Calculated properties

formula & symmetry & method & remark & heat of formation [eV atom⁻¹] & measured \\
\hline
SrAu6Si & R-3m & r2SCAN+rVV10 & doubtful: it includes the strain energy of another functional's geometry & -0.28 & - \\
rock-salt NbC & Fm-3m & HSE06 & - & -0.66 & formation enthalpy -0.7286 eV/atom (fcc, 298 K) \\
CsAgCmSe$_{3}$ & Cmcm, #63 & r2SCAN+rVV10 & - & -1.29 & - \\
ScLaSr$_{3}$N$_{4}$ & P$\bar{1}$, #2 & r2SCAN & - & -1.17 & - \\
C7H6Cl2N4 & P21/c & r2SCAN+rVV10 & - & 0.01 & - \\
IrCuO$_{2}$ & P$\bar{1}$, #2 & r2SCAN & - & -0.65 & - \\
LaNi2Si2N & I4/mmm & r2SCAN & - & -0.97 & - \\
Au$_{2}$LaSi$_{2}$ & I4/mmm, #139 & r2SCAN & - & -0.69 & - \\